Computed values

With r²SCAN+rVV10, we obtain for TlScSnS3 [Cmcm] a NN Sc–S separation of 2.56 Å, a NN Sn–S separation of 2.58 Å and a NN Tl–S separation of 2.90 Å.